Compound	Space group	Case	Functional	Result
MnPSe₃	C2/m, No. 12	evaluated at temperature T = 300 K	r²SCAN+rVV10	frequency at which the normalised accumulated lattice thermal conductivity reaches 50% 36 cm-1; frequency at which the normalised accumulated lattice thermal conductivity reaches 90% 75 cm-1
Li4Ga3Si3O12Br	P-43n	at 300 K	r2SCAN	frequency at which the normalised accumulated lattice thermal conductivity reaches 50% 40 cm-1; frequency at which the normalised accumulated lattice thermal conductivity reaches 90% 104 cm-1
PrBi2O4I	P4/mmm	at 600 K	r2SCAN	frequency at which the normalised accumulated lattice thermal conductivity reaches 50% 63 cm-1; frequency at which the normalised accumulated lattice thermal conductivity reaches 90% 286 cm-1
CrW2Te2Se4	Pc	at 300 K	r²SCAN+rVV10	frequency at which the normalised accumulated lattice thermal conductivity reaches 50% 63 cm-1; frequency at which the normalised accumulated lattice thermal conductivity reaches 90% 103 cm-1
intermetallic Ti₃Rh₅	Pbam, No. 55	evaluated at temperature T = 300 K	r2SCAN	frequency at which the normalised accumulated lattice thermal conductivity reaches 50% 76 cm-1; frequency at which the normalised accumulated lattice thermal conductivity reaches 90% 170 cm-1
barium tantalum niobium sulfide (BaTaNbS₆)	P3, No. 143	evaluated at temperature T = 300 K	r²SCAN+rVV10	frequency at which the normalised accumulated lattice thermal conductivity reaches 50% 27 cm-1; frequency at which the normalised accumulated lattice thermal conductivity reaches 90% 99 cm-1
GaTe	R-3m	at 600 K	r²SCAN+rVV10	frequency at which the normalised accumulated lattice thermal conductivity reaches 50% 42 cm-1; frequency at which the normalised accumulated lattice thermal conductivity reaches 90% 79 cm-1
cubic Na₂WO₄	-	evaluated at temperature T = 600 K	r2SCAN	frequency at which the normalised accumulated lattice thermal conductivity reaches 50% 57 cm-1; frequency at which the normalised accumulated lattice thermal conductivity reaches 90% 363 cm-1
chalcopyrite BeSiAs2	I-42d	at 600 K	r2SCAN	frequency at which the normalised accumulated lattice thermal conductivity reaches 50% 83 cm-1; frequency at which the normalised accumulated lattice thermal conductivity reaches 90% 147 cm-1
barium cobalt vanadium oxide (BaCoV₂O₈)	P3̄, No. 147	evaluated at temperature T = 600 K	r²SCAN+U	frequency at which the normalised accumulated lattice thermal conductivity reaches 50% 62 cm-1; frequency at which the normalised accumulated lattice thermal conductivity reaches 90% 430 cm-1
half-Heusler CePtBi	-	evaluated at temperature T = 300 K	r²SCAN+rVV10	frequency at which the normalised accumulated lattice thermal conductivity reaches 50% 41 cm-1; frequency at which the normalised accumulated lattice thermal conductivity reaches 90% 89 cm-1
molybdenum nitride (MoN₂)	P6₃/mmc, No. 194	evaluated at temperature T = 300 K	r2SCAN	frequency at which the normalised accumulated lattice thermal conductivity reaches 50% 143 cm-1; frequency at which the normalised accumulated lattice thermal conductivity reaches 90% 263 cm-1
BaYSi4N7	P63mc	at 600 K	r2SCAN	frequency at which the normalised accumulated lattice thermal conductivity reaches 50% 73 cm-1; frequency at which the normalised accumulated lattice thermal conductivity reaches 90% 320 cm-1
lanthanum gold scandium oxide (LaAu₃Sc₄O₁₂)	Im3̄, No. 204	evaluated at temperature T = 300 K	r2SCAN	frequency at which the normalised accumulated lattice thermal conductivity reaches 50% 62 cm-1; frequency at which the normalised accumulated lattice thermal conductivity reaches 90% 191 cm-1
TiP2S8	P-4n2	at 300 K	r²SCAN+rVV10	frequency at which the normalised accumulated lattice thermal conductivity reaches 50% 39 cm-1; frequency at which the normalised accumulated lattice thermal conductivity reaches 90% 80 cm-1
chalcopyrite CdGeAs2	I-42d	at 300 K	r²SCAN+rVV10	frequency at which the normalised accumulated lattice thermal conductivity reaches 50% 28 cm-1; frequency at which the normalised accumulated lattice thermal conductivity reaches 90% 91 cm-1
CsMn(CN)₃	Fm3̄m, No. 225	evaluated at temperature T = 600 K	r2SCAN	frequency at which the normalised accumulated lattice thermal conductivity reaches 50% 115 cm-1
bismuth platinum oxide (BiPt₃O₈)	P6₃mc, No. 186	evaluated at temperature T = 300 K	r2SCAN	frequency at which the normalised accumulated lattice thermal conductivity reaches 50% 49 cm-1; frequency at which the normalised accumulated lattice thermal conductivity reaches 90% 192 cm-1
sulvanite-type Cu₃VSe₄	-	evaluated at temperature T = 600 K	r2SCAN	frequency at which the normalised accumulated lattice thermal conductivity reaches 50% 41 cm-1; frequency at which the normalised accumulated lattice thermal conductivity reaches 90% 67 cm-1
calcium tantalum tungsten nitride (Ca₂TaWN₅)	Cmc2₁, No. 36	evaluated at temperature T = 600 K	r2SCAN	frequency at which the normalised accumulated lattice thermal conductivity reaches 50% 76 cm-1; frequency at which the normalised accumulated lattice thermal conductivity reaches 90% 259 cm-1
potassium neodymium niobium oxide (KNd₂NbO₆)	C2/m, No. 12	evaluated at temperature T = 300 K	r2SCAN	frequency at which the normalised accumulated lattice thermal conductivity reaches 50% 55 cm-1; frequency at which the normalised accumulated lattice thermal conductivity reaches 90% 160 cm-1
Ba₃In₂(PO₄)₄	P2₁/c, No. 14	evaluated at temperature T = 300 K	r2SCAN	frequency at which the normalised accumulated lattice thermal conductivity reaches 50% 39 cm-1; frequency at which the normalised accumulated lattice thermal conductivity reaches 90% 138 cm-1
lanthanum nickel indium sulfide (La₃NiInS₇)	P6₃, No. 173	evaluated at temperature T = 600 K	r2SCAN	frequency at which the normalised accumulated lattice thermal conductivity reaches 50% 31 cm-1; frequency at which the normalised accumulated lattice thermal conductivity reaches 90% 78 cm-1
YIn(PO₄)₂	I4̄m2, No. 119	evaluated at temperature T = 300 K	r2SCAN	frequency at which the normalised accumulated lattice thermal conductivity reaches 50% 84 cm-1; frequency at which the normalised accumulated lattice thermal conductivity reaches 90% 201 cm-1
thallium actinium iodide (TlAcI)	R3̄m, No. 166	evaluated at temperature T = 300 K	r²SCAN+rVV10	frequency at which the normalised accumulated lattice thermal conductivity reaches 50% 27 cm-1; frequency at which the normalised accumulated lattice thermal conductivity reaches 90% 85 cm-1
LaAsO₄	I4₁/a, No. 88	evaluated at temperature T = 600 K	r2SCAN	frequency at which the normalised accumulated lattice thermal conductivity reaches 50% 69 cm-1; frequency at which the normalised accumulated lattice thermal conductivity reaches 90% 216 cm-1
LaBi2O4I	P4/mmm	at 300 K	r2SCAN	frequency at which the normalised accumulated lattice thermal conductivity reaches 50% 63 cm-1; frequency at which the normalised accumulated lattice thermal conductivity reaches 90% 244 cm-1
calcium hafnium oxide (Ca₂HfO₄)	Pbam, No. 55	evaluated at temperature T = 300 K	r2SCAN	frequency at which the normalised accumulated lattice thermal conductivity reaches 50% 77 cm-1; frequency at which the normalised accumulated lattice thermal conductivity reaches 90% 246 cm-1
lanthanum gold oxide (LaAuO₃)	P2₁/m, No. 11	evaluated at temperature T = 300 K	r2SCAN	frequency at which the normalised accumulated lattice thermal conductivity reaches 50% 49 cm-1; frequency at which the normalised accumulated lattice thermal conductivity reaches 90% 144 cm-1
TiSnGeO₆	P3̄1c, No. 163	evaluated at temperature T = 600 K	r2SCAN	frequency at which the normalised accumulated lattice thermal conductivity reaches 50% 79 cm-1; frequency at which the normalised accumulated lattice thermal conductivity reaches 90% 239 cm-1
Sr₂GaSiP	P2₁/m, No. 11	evaluated at temperature T = 300 K	r²SCAN+rVV10	frequency at which the normalised accumulated lattice thermal conductivity reaches 50% 47 cm-1; frequency at which the normalised accumulated lattice thermal conductivity reaches 90% 115 cm-1
barium neodymium gallium oxide (BaNdGaO₄)	P2₁2₁2₁, No. 19	evaluated at temperature T = 300 K	r2SCAN	frequency at which the normalised accumulated lattice thermal conductivity reaches 50% 45 cm-1; frequency at which the normalised accumulated lattice thermal conductivity reaches 90% 135 cm-1